{"compound": "SnSi4Ge2C", "space_group": "Cm", "system": "biaxially strained by -4.5% in the (001) plane", "method": "optPBE-vdW", "mean in-plane stress, positive in tension [GPa]": -6.750}